Computed values

| Formula | Space group | System | Theory | Remark | Result |
|---|---|---|---|---|---|
| orthorhombic Mn3Co5 | Cmmm, No. 65 | - | r2SCAN + spin-orbit coupling | - | magnetic anisotropy energy (MAE) 0.011 meV per magnetic atom; anisotropy field 0.17 T; magnetic hardness parameter κ 0.20; theoretical (BH)_max 291 kJ/m³; spin magnetization 2.28 T |
| Bi2Te3 on Sb2Te3 | - | - | r2SCAN+rVV10 | unreliable, as it has next to no gap | interlayer binding energy 14.79 meV/Å²; interlayer distance 3.557 Å |
| triclinic Na2LuF6 | P1, No. 1 | - | r2SCAN | - | formation energy relative to the convex hull 44 meV/atom; cohesive energy (E_coh) 4.56 eV/atom; calculated density 5.21 g/cm^3 |
| monoclinic barium magnesium disilicate | - | mobile electrons | r2SCAN + spin-orbit coupling | - | absolute Seebeck coefficient S(T = 900 K) at doping level N = 1e+18 cm⁻³ -539 μV K⁻¹; absolute Seebeck coefficient S(T = 900 K) at doping level N = 1e+19 cm⁻³ -342 μV K⁻¹; absolute Seebeck coefficient S(T = 900 K) at doping level N = 1e+20 cm⁻³ -159 μV K⁻¹ |
| L1₀-ordered AgAu | - | - | r2SCAN | - | g(EF) 0.26 per eV per atom |
| tetragonal BaLaFe2O5 | P4/mmm, No. 123 | - | r2SCAN | - | largest site-resolved magnetic moment 3.65 μB; μ0M 0.00 T; energy of the lowest non-ferromagnetic order relative to the ferromagnetic state -92 meV per magnetic atom |
| orthorhombic Y2Fe5Al5 | Pmmm, No. 47 | - | r2SCAN | - | elastic shear modulus 67.9 GPa; modulus of elasticity 167 GPa; Poisson's coefficient ν 0.23; calculated density 5.04 g/cm^3; bulk modulus 101 GPa; A^U 0.28 |
| Nb12Sn3Sb | Pmmm | - | r2SCAN | metallic, and in good metals electrons carry most of the heat | B/G 3.80; longitudinal speed of sound 5.13 km s⁻¹; transverse wave speed cT 2.27 km s⁻¹; average acoustic velocity 2.56 km s⁻¹; Debye temperature θD 287 K; minimum lattice thermal conductivity 0.77 W/m-K |
| Ca3Ni2Ga2 | Pbcm | - | r2SCAN | - | 3d orbital population per Ni atom (occupied states) 9.0; Ni 3d-band center vs. EF (occupied states) -1.57 eV; 4s orbital population per Ga atom (occupied states) 1.5; Ga 4s-band center vs. EF (occupied states) -6.27 eV; 4p orbital population per Ga atom (occupied states) 3.1; Ga 4p-band center vs. EF (occupied states) -1.86 eV |
| hexagonal TiGaB | P-6m2, No. 187 | - | PBEsol | - | bulk modulus B0 169 GPa |
| tetragonal Ga3BP4 | P-4m2, No. 115 | (001) plane strained biaxially by +0.75% | MACE-MPA-0+D3(BJ) (machine-learned potential) | - | softest optical mode frequency at q = 0 (negative if unstable) 78.59 1/cm |
| triclinic Cs2PSe5 | P-1, No. 2 | - | r2SCAN+rVV10 | - | C44 9.2 GPa; C55 6.6 GPa; C66 5.0 GPa; C14 -1.0 GPa; C15 0.7 GPa; C16 -0.4 GPa |
| Ca6Zn16N | Im-3m | - | r2SCAN | - | ε2^inter(0.5 eV) 78; ε2^inter(0.75 eV) 57; ε2^inter(1 eV) 41; ε2^inter(1.25 eV) 42; ε2^inter(1.5 eV) 38; ε2^inter(2 eV) 21 |
| tetragonal AcBiOS2 | P4/nmm, No. 129 | - | HSE06 | - | calculated minimum vertical gap between the valence and conduction bands 1.33 eV; calculated Eg^SOC 0.77 eV; calculated direct gap Eg,dir with spin-orbit coupling included 0.77 eV |
| Mg6PdCd2 | P-62m | - | r2SCAN | - | g(EF) 0.34 per eV per atom |
| Ti(SO4)2 | R3 | - | r2SCAN | - | electron band mass 21.00 mₑ |
| Hf2RhCu3 | P4mm | at 16 GPa | PBEsol | - | density of states within about 0.2 eV of the Fermi energy 0.487 states/eV per atom |
| tetragonal Ba3Ga2O5F2 | I4/mmm, No. 139 | (001)-oriented surface | r2SCAN | - | surface IP 3.72 eV |
| cubic Ti7Al | Fm-3m, No. 225 | neutral Al monovacancy (V_Al), supercell of 32 atoms, under aluminum-rich conditions | PBEsol | - | formation enthalpy 3.39 eV |
| rhombohedral Na4Ce3NdS8 | R-3m, No. 166 | - | r2SCAN | - | formation energy relative to the convex hull 0.0 meV/atom; calculated density 3.82 g/cm^3; net magnetisation (Nd-4f moments not included) 1 μB per formula unit |
| orthorhombic La2RuSi3 | Fmmm, No. 69 | 99Ru Mössbauer parameters | r2SCAN | - | Ru isomer shift δ (vs. Ru metal) -0.18 mm/s; quadrupole coupling eQV_zz at the Ru site 1.21 mm/s; electric field gradient (EFG) Vzz at ruthenium nuclei 15.6 ×10²¹ V/m²; asymmetry parameter of the electric field gradient at Ru 0.16 |
| tetragonal Sr5Pt2Au | I4/mcm, No. 140 | - | r2SCAN | - | atomic volume 31.3 Å3/atom |
| monoclinic BaMgMnF7 | P2_1/c, No. 14 | (010)-oriented surface, outermost layer 2 F, subsurface BaF, from the bulk band edges | HSE06 | - | surface IP 7.28 eV |
| orthorhombic BaYAgTe2Se | Cmcm, No. 63 | at 300 kelvin | r2SCAN+rVV10 | - | cubic-to-harmonic force ratio in percent at classical thermal displacements 21; % of heat-carrying phonon scattering from 4ph processes 9; wave-like tunneling share of κL in percent 7 |